Calculated properties

Formula & Symmetry & Case & Theory & Remark & Magnetization M [μB/atom] \\
\hline
CaEu2Po3 & P-3m1 & - & r²SCAN+rVV10 & - & 2.33 \\
rhombohedral NiGeO$_3$ & R$\bar{3}$ & - & r²SCAN+U & - & 0.00 \\
orthorhombic SiSe & Cmc2$_1$ & - & optB86b-vdW & - & 0.00 \\
Ni7Al & I4/mmm & +1.5% biaxial strain in the (100) plane & HSE06 & - & 0.63 \\
tetragonal MgVO$_2$ & I4$_1$/amd & - & r²SCAN+U & - & 0.00 \\
NaBa4Sb3O12 & Im-3m & - & r²SCAN+rVV10 & - & 0.00 \\
triclinic Sc$_{11}$V$_4$O$_{25}$ & P1 & - & r²SCAN+U & the magnetic order is undecided & 0.07 \\
Rb2KZn2F7 & I4/mmm & - & r2SCAN & - & 0.00 \\
BaFe4InO7 & F-43m & - & r2SCAN & not the ground state & 1.31 \\
Hf3Co8Ga & R3m & - & r2SCAN & - & 0.77 \\
monoclinic SrMn$_4$O$_8$ & P2$_1$/c & - & r2SCAN & the magnetic order is undecided & 0.23 \\
Fe7Co4Ga & P4/mmm & - & r2SCAN & - & 2.12 \\
trigonal Ba$_2$MnTiSe$_6$ & P$\bar{3}$m1 & - & r²SCAN+rVV10 & - & 0.00 \\
zincblende MgS & - & - & HSE06+D3 & - & 0.00 \\
hexagonal La$_5$Sb$_3$ & P6$_3$/mcm & - & r²SCAN+rVV10 & - & 0.21 \\
orthorhombic PaU$_2$S$_6$ & Immm & - & r2SCAN & - & 0.56 \\
trigonal BaMg$_2$V$_2$O$_8$ & P$\bar{3}$ & - & r²SCAN+U & - & 0.00 \\
orthorhombic Y$_6$B & Pmma & - & r2SCAN & the magnetic order is undecided & 0.48 \\
monoclinic Rb$_3$U$_2$ZrSe$_6$ & C2/m & - & r²SCAN+rVV10 & - & 0.00 \\
rhombohedral Sc$_3$VFe$_8$ & R3m & - & r2SCAN & - & 1.13 \\
orthorhombic WRuCoNi & Pmmm & - & MS-B86bl & - & 0.25 \\
monoclinic Sc$_2$HfCo$_2$ & C2/c & - & r2SCAN & - & 0.00 \\
tetragonal ThCr$_2$Ge$_2$ & I4/mmm & - & optB86b-vdW & - & 0.00 \\
monoclinic V$_2$Mn$_2$Ga & Pm & - & r2SCAN & - & 0.00 \\